Calculated properties

Li(NH3)B3H8 in #9 | r2SCAN+rVV10 shifted to the HSE06 gap | RI at 589 nm (5° from the c axis) 1.57 | RI at 589 nm (along b) 1.58 | refractive index at 589 nm nearly normal to the bc plane 1.61
zinc metavanadate (ZnV2O6) in #147 | r2SCAN+U | total magnetic moment per atom 0.00 μ_B/atom
Ge3(PO4)F3 in #1, hole carriers | HSE06 with spin–orbit coupling | S (300 K, doping 1e+18 cm⁻³) 601 μV/K | S (300 K, doping 1e+19 cm⁻³) 404 μV/K | S (300 K, doping 1e+20 cm⁻³) 217 μV/K | S (300 K, doping 1e+21 cm⁻³) 99 μV/K
Na5CuO2Te in #123, I_Te center, 1 out of 4 | r2SCAN+D3(BJ) | theoretical largest spacing between adjacent energy levels near the Fermi level 1.327 eV | theoretical HOMO-LUMO energy gap ΔE_HL 0.000 eV
TlHIBr in #46 | r2SCAN meta-GGA | ⟨ε_∞⟩ 4.514 | direction-averaged n(0) 2.125
Cr3NiSi4 in #146 | r2SCAN meta-GGA | theoretical density 5.67 g/cm^3 | formation energy with respect to competing phases 96 meV per atom | cohesive energy per atom 4.45 eV per atom | DOS(E_F) 0.39 per eV per atom
CaRhSi in #129 | vdW-DF-cx | density of states N(E) averaged over approximately E_F ± 0.2 eV 0.475 states/eV per atom
CaTa2F11 in #72 | r2SCAN meta-GGA | N(E_F) including spin-orbit coupling 0.06 per eV per atom | cohesive energy E_c including the spin-orbit interaction 5.49 eV per atom
hcp iron, +0.75% [0001]/[1-100] shear strain | MEAM (force field) | min. optical phonon freq. at Γ (imag. as negative) 127.1 cm^-1
SD-Li2PO2N | r2SCAN shifted to the HSE06 gap | refractive index in the long-wavelength limit 1.68 | ion-clamped dielectric constant 2.84 | optical constant n at 589 nm 1.70 | double refraction at long wavelengths 0.060 | birefringence at a wavelength of 589 nm 0.064 | Abbe number V_d 71
CuNbS3 in #62, W_Nb center | DD-RSH-CAM (remark: further charges may be stable) | ε(0/+1) − E_v 0.52 eV | E_c − ε(0/+1) 0.51 eV
TiTa4Nb5 in #123 | r2SCAN meta-GGA | logarithmic volume derivative of the magnetic moment 5.20 | bulk modulus under hydrostatic loading 173 GPa